A15 PtV3
functional: SevenNet-0 (machine-learned potential)
conventional cell volume (8 atoms): 111.9 Å³
volume per atom: 13.99 Å³

hcp Hf (space group P63/mmc)
functional: r²SCAN
conventional cell volume: 44.92 Å³
number of atoms in the cell: 2

intermetallic TaCrMo4 (space group #10)
functional: HSE06
conventional cell volume: 90.93 Å³
number of atoms in the cell: 6

Cd7GeSiTe31Zn24 (space group #160)
functional: r²SCAN
conventional cell volume (hexagonal axes): 5720 Å³
number of atoms in the cell: 192
volume per atom: 29.79 Å³

Rb2AgInF6 (space group Fm-3m)
functional: B1WC
conventional cell volume: 702.6 Å³
number of formula units Z: 4

KNaPd2S4 (potassium sodium palladium sulfide) (space group #11)
functional: r2SCAN+rVV10
conventional cell volume (16 atoms): 335.0 Å³
volume per atom: 20.94 Å³

AsGaPTl (space group #160)
functional: LDA
conventional cell volume (hexagonal axes): 292.4 Å³
number of atoms in the cell: 12

As3Be2Ge2P (space group #5)
functional: LDA
conventional cell volume: 297.2 Å³
number of formula units Z: 2

intermetallic Sc3AuGa2 (space group #123)
functional: PBEsol
conventional cell volume (Z = 1): 110.7 Å³

Br3Cl3Cs2Sn2 (space group #115)
functional: PET-OMAD-S (machine-learned potential)
conventional cell volume: 358.4 Å³
number of atoms in the cell: 10
volume per atom: 35.84 Å³

BaBiPbS6Sb (space group #8)
functional: PET-MAD-S 1.6 (machine-learned potential)
conventional cell volume (Z = 2): 531.9 Å³

Cu2Ni2O5 (copper nickel oxide) (space group #12)
functional: r2SCAN+U
conventional cell volume (Z = 2): 174.6 Å³

TaNi2Te2 (space group Pnma)
functional: r2SCAN+rVV10
conventional cell volume: 396.4 Å³
number of atoms in the cell: 20

Sr4TiTa3O12 (strontium titanium tantalum oxide) (space group #65)
functional: r²SCAN
conventional cell volume: 514.4 Å³
number of formula units Z: 2

CGe8Sn3 (space group #156)
functional: LDA
conventional cell volume: 272.2 Å³
number of formula units Z: 1

intermetallic CoNiCuSn2 (space group #156)
functional: vdW-DF-cx
conventional cell volume: 78.88 Å³
number of formula units Z: 1

Br3I3Ru2 (space group #38)
functional: PBE+D3(BJ)
conventional cell volume: 457.5 Å³
number of formula units Z: 2

Sr9Nb7O24 (strontium niobium oxide) (space group #148)
functional: r²SCAN
conventional cell volume (hexagonal axes): 1618 Å³
number of atoms in the cell: 120

Mg3V2Se8 (magnesium vanadium selenide) (space group #166)
functional: r²SCAN
conventional cell volume (hexagonal axes, 39 atoms): 988.6 Å³

Ba2Cu2Cm2Ti2O11 (space group P4/mmm)
functional: r2SCAN+U
conventional cell volume (19 atoms): 241.3 Å³
volume per atom: 12.70 Å³

intermetallic AuAg5 (space group #189)
functional: PET-OMat-S (machine-learned potential)
conventional cell volume (Z = 1): 107.2 Å³

CaPbSn2O6 (calcium lead tin oxide) (space group #123)
functional: PBEsol
conventional cell volume (10 atoms): 132.8 Å³

LaZrPd2Sb2 (lanthanum zirconium palladium antimonide) (space group #164)
functional: AM05
conventional cell volume (6 atoms): 130.8 Å³

O8SiZr3 (space group #71)
functional: MACE-MPA-0 (machine-learned potential)
conventional cell volume (24 atoms): 286.0 Å³
volume per atom: 11.92 Å³